Task: estimate the PBEsol+DMFT result for TaV2N (C2/m).
Answer: Sommerfeld coefficient 7.100 mJ/(mol K²)

Task: estimate the r²SCAN result for Ni3Sb(s).
Answer: excess volume relative to the pure elements -20.6 %, formation energy relative to the pure elements -38.88 kJ/mol, reaction energy for formation from competing phases 10.4 kJ/mol, modulus of elasticity in tension 160 GPa, bulk modulus of elasticity 188 GPa and modulus of elasticity in shear 59 GPa

Q: What does r²SCAN give for Al2SbBi (P-4m2)?
A: The lowest optical phonon frequency at Γ (imaginary shown as negative) is 58.41 cm^-1, the directionally averaged linear coefficient of thermal expansion (CTE) at 300 K is 4.951 ppm/°C, the Grüneisen γ(300 K) is 0.603, the heat capacity at constant pressure (300 K) is 92.04 J/(mol K) and the entropy at 298.15 K is 140.12 J/(mol K).

Task: estimate the r²SCAN result for Fe2RuSi (F-43m).
Answer: hull distance 33 meV atom⁻¹, cohesion energy 5.39 eV per atom, DOS(EF) 0.47 per eV per atom, unenhanced Sommerfeld coefficient γ 4.40 mJ/(mol K²) and ρ 8.36 g cm⁻³

Q: What does PET-MAD, harmonic, at constant volume, on a structure that the potential relaxed and DFT didn't give for GeNb2O7 (Pnma)?
A: The harmonic phonon heat capacity at 298 K calculated with a machine-learned potential is 185 J/(mol K).

Q: What does r²SCAN give for SrZnCr2O8 (R-3)?
A: The heat capacity at constant volume (50 K) is 50 J/(mol K), the heat capacity at constant volume (100 K) is 112 J/(mol K), the heat capacity at constant volume (200 K) is 182 J/(mol K), the heat capacity at constant volume (298 K) is 220 J/(mol K), the heat capacity at constant volume (600 K) is 270 J/(mol K) and the heat capacity at constant volume (1000 K) is 287 J/(mol K).

Q: What does PBEsol+DMFT give for manganese aluminum boride MAB phase (Mn2AlB2)?
A: The Sommerfeld coefficient is 17.455 mJ/(mol K²).

Task: estimate the r²SCAN result for Dy5Si3C (P63/mcm).
Answer: hull distance 45 meV atom⁻¹, DOS(EF) 0.73 per eV per atom, unenhanced Sommerfeld coefficient γ 15.48 mJ/(mol K²) and ρ 7.62 g cm⁻³

Q: What does r²SCAN give for La3CrWO6S3 (P63/m)?
A: The heat capacity at constant volume (50 K) is 56 J/(mol K), the heat capacity at constant volume (100 K) is 140 J/(mol K), the heat capacity at constant volume (200 K) is 241 J/(mol K), the heat capacity at constant volume (298 K) is 287 J/(mol K), the heat capacity at constant volume (600 K) is 330 J/(mol K) and the heat capacity at constant volume (1000 K) is 342 J/(mol K).

Task: estimate the PBEsol+DMFT result for NbTa7 (P4/mmm).
Answer: Sommerfeld coefficient 25.816 mJ/(mol K²)

Task: estimate the PBEsol+DMFT result for a (110)-oriented TiTaIr2 surface (P4/mmm) (slab thickness = 4.1 Å).
Answer: Sommerfeld coefficient 11.528 mJ/(mol K²)

Experimentally, CaF2 (Fm-3m) has a standard entropy of 68.83 J/(mol K) (298 K). Experimentally, CaF2 (fluorite, Fm-3m) has a linear thermal expansion coefficient of 19.5 10⁻⁶/K (273 to 373 K), a Grüneisen parameter of 1.679 (295.5 K) and a heat capacity of 66.9 J/(mol K) (298 K).
Task: estimate the r²SCAN result for calcium fluoride (CaF2) (Pnma).
Answer: lowest optical phonon frequency at Γ (imaginary shown as negative) 88.17 cm^-1, directionally averaged linear coefficient of thermal expansion (CTE) at 300 K 18.55 ppm/°C, Grüneisen γ(300 K) 1.656, heat capacity at constant pressure (300 K) 66.87 J/(mol K) and entropy at 298.15 K 69.81 J/(mol K)